First-principles data

rhombohedral Ga$_2$Ag$_7$Sr$_3$ (R-3m, No. 166) was studied in r2SCAN meta-GGA, where its heat of formation equals -0.2 eV per atom.